Computed values

- amorphous Si2N2O, As on O's site, mean over sites, Fermi level at the valence band's top, against black As and O2 molecules: DFT-r2SCAN (remark: the same calculation in HSE06 failed its lab check in oxides; a learned potential made the glass) formation energy (charge +1) 6.13 eV, formation energy (charge 0) 6.88 eV, formation energy (charge -1) 8.44 eV
- amorphous Ta2O5, B on Ta's site, mean over sites, Fermi level at the valence band's top, against α-rhombohedral B and bcc Ta: DFT-r2SCAN (remark: the same calculation in HSE06 failed its lab check; a learned potential made the glass) formation energy (charge 0) 5.77 eV, formation energy (charge -1) 7.22 eV, formation energy (charge -2) 7.62 eV